LiMgIn (P6$_{3}$/mmc) by r²SCAN -> volume of the unit cell (Z = 2) 121.7 Å³